Computed values

hexagonal ordered Hg0.25Cd0.75Se (P6_3mc) by r²SCAN+rVV10 → cell volume 457.0 Å³, number of atoms in the cell 16